Computed values

VFe2C (space group Pna21); DFT-PBEsol; unit cell volume 148.1 Å³; number of formula units Z 4; volume per atom 9.256 Å³
Ba1 Ga1 Rh2 (space group P6_3/mmc); r²SCAN+rVV10; unit cell volume 187.2 Å³; number of formula units Z 2; volume per atom 23.40 Å³
Ge3 Pb2 Sn7 (space group P3m1); DFT-PBEsol; unit cell volume (12 atoms) 393.0 Å³
Hf1 N8 Nb6 Zr1 (space group Fmmm); DFT (r2SCAN); unit cell volume 703.3 Å³; number of formula units Z 4
Pt1 S3 Se3 Sn2 (space group P3m1); HSE06+D3; unit cell volume (Z = 1) 208.8 Å³
In2 Na2 S3 Te1 (space group C2); AM05; unit cell volume 471.1 Å³; number of atoms in the cell 16; volume per atom 29.45 Å³
Ga1 Na1 O4 Zn2 (space group I-42m); MACE-MPA-0 (machine-learned potential); unit cell volume 206.0 Å³; number of atoms in the cell 16; volume per atom 12.87 Å³
alpha-quartz-type FePO4 (space group P3_121); r²SCAN+U; unit cell volume (Z = 3) 249.1 Å³; volume per atom 13.84 Å³
Ag1 O4 Ru2 (space group Pnma); DFT (r2SCAN); unit cell volume (Z = 4) 308.8 Å³
Mo6 Nb1 V1 (space group Amm2); DFT (r2SCAN); unit cell volume 249.3 Å³; number of atoms in the cell 16
Ba1 Pt1 Sn3 (space group I4mm); r²SCAN+rVV10; unit cell volume 267.3 Å³; number of formula units Z 2
B1 Ba1 F1 O3 Zn1 (space group P-6); SevenNet-l3i5 (machine-learned potential); unit cell volume (Z = 1) 99.54 Å³
Mg2 S2 Te1 Zn1 (space group Cmc2_1); DFT (r2SCAN); unit cell volume (Z = 4) 591.9 Å³; volume per atom 24.66 Å³
SrFeSn2Ge (space group I4mm); DFT-PBEsol; unit cell volume 223.3 Å³; number of atoms in the cell 10
KBaPO4 (space group Pnma); DFT (r2SCAN); unit cell volume (Z = 4) 436.8 Å³
La2 Li1 Mn1 O6 (space group P-1); DFT (r2SCAN); unit cell volume 226.4 Å³; number of atoms in the cell 20; volume per atom 11.32 Å³
Ge7 Si1 Zr4 (space group Cm); r²SCAN+SOC; unit cell volume 433.4 Å³; number of formula units Z 2
RbSi2P3 (space group C2/c); DFT (r2SCAN); unit cell volume 2254 Å³; number of formula units Z 16
PTe (space group Cmcm); rev-vdW-DF2; unit cell volume (8 atoms) 194.9 Å³; volume per atom 24.36 Å³
hcp Hf (space group P63/mmc); PBEsol+U; unit cell volume (2 atoms) 43.08 Å³; volume per atom 21.54 Å³
TiB (space group Cmcm); DFT (r2SCAN); unit cell volume (Z = 4) 84.64 Å³; volume per atom 10.58 Å³
Al3 N6 Sc2 Y1 (space group P-3m1); PET-OMat-S (machine-learned potential); unit cell volume 125.9 Å³; number of formula units Z 1
Cr1 Hf3 N5 (space group P2_1/m); DFT (r2SCAN); unit cell volume 218.0 Å³; number of formula units Z 2
C4 Cr1 Mo2 Nb2 V3 (space group I4mm); hybrid DFT (HSE06); unit cell volume (24 atoms) 274.3 Å³
Al1 La1 O5 Zr1 (space group P2_1/c); DFT (r2SCAN); unit cell volume 430.1 Å³; number of atoms in the cell 32; volume per atom 13.44 Å³
Bi2 Pb1 Se4 (space group R-3m); HSE06+D3; unit cell volume (hexagonal axes) 577.1 Å³; number of atoms in the cell 21
As1 Sb1 (space group R3m); r²SCANh; unit cell volume (hexagonal axes, Z = 3) 160.0 Å³; volume per atom 26.67 Å³
Ca1 Pb3 (space group Pm-3m); DFT (r2SCAN); unit cell volume (Z = 1) 119.3 Å³
Fe10 Pb1 Sn1 (space group C2/m); MACE-MPA-0 (machine-learned potential); unit cell volume (24 atoms) 322.0 Å³; volume per atom 13.42 Å³
Ce1 Co1 In5 (space group P4/mmm); PBE0; unit cell volume (Z = 1) 166.5 Å³; volume per atom 23.78 Å³
Bi2 O4 Sr1 (space group C2/m); r²SCANh; unit cell volume (Z = 4) 531.7 Å³
Al1 Co1 Cu1 (space group I4mm); DFT-PBEsol; unit cell volume (Z = 2) 69.60 Å³